We ran r2SCAN+rVV10 on KAm2Cl8 in P-1 and found that its ΔE_hull is 51 meV per atom, its atomization energy per atom is 3.67 eV per atom, its D(EF) is 0.21 per eV per atom, its bare Sommerfeld coefficient is 5.5 mJ/(mol K²), its density ρ is 4.16 g/cm^3 and its formation energy with SOC is -2.196 eV per atom.

When Hf4AuGeC2 in P-6m2 is calculated with r2SCAN, the ΔE_hull is 57 meV per atom, the atomization energy per atom is 6.84 eV per atom, the D(EF) is 0.41 per eV per atom, the bare Sommerfeld coefficient is 7.68 mJ/(mol K²), the density ρ is 12.98 g/cm^3 and the formation energy with SOC is -0.852 eV per atom.

We ran r2SCAN on SrMgGa in P4/nmm and found that its ΔE_hull is 0.0 meV per atom, its atomization energy per atom is 2.50 eV per atom, its D(EF) is 0.55 per eV per atom, its bare Sommerfeld coefficient is 3.87 mJ/(mol K²) and its density ρ is 3.63 g/cm^3.

When TaMnRuGa in F-43m is calculated with r2SCAN, the ΔE_hull is 110 meV per atom, the atomization energy per atom is 5.41 eV per atom, the D(EF) is 0.49 per eV per atom, the bare Sommerfeld coefficient is 4.64 mJ/(mol K²), the density ρ is 11.56 g/cm^3 and the formation energy with SOC is -0.330 eV per atom.